Computed values

| formula | space group | method | result | measured |
|---|---|---|---|---|
| NiAl2 | Fm-3m | r2SCAN | shear modulus 58 GPa; Young's modulus 151 GPa | - |
| NiRuAl2 | Fm-3m | r2SCAN | shear modulus 101 GPa; Young's modulus 259 GPa | - |
| FeCl2 | C2/m | r2SCAN+U+rVV10 | shear modulus 9.2 GPa; Young's modulus 24.7 GPa; Poisson's ratio σ 0.34; theoretical density 3.25 g/cm^3; B 22.6 GPa; A^U 9.2 | FeCl2 (R-3m): bulk modulus 35.3 GPa; FeCl2 (hexagonal, R-3m): density 3.16 g/cm³ (298 K) |
| Rb3Au3Cl8 | C2/c | r2SCAN+rVV10 | shear modulus 6.7 GPa; Young's modulus 18.1 GPa; Poisson's ratio σ 0.35; theoretical density 4.88 g/cm^3; B 19.9 GPa; A^U 1.3 | - |